* B2 CaO: PET-OMAD-S (machine-learned potential) unit cell volume (Z = 1) 24.09 Å³